Au3Zn2Al (space group P-3m1)
functional: r²SCAN
unit cell volume: 94.44 Å³
number of atoms in the cell: 6

Y4SiTeS2 (space group P2/m)
functional: r²SCAN
unit cell volume: 194.2 Å³
number of formula units Z: 1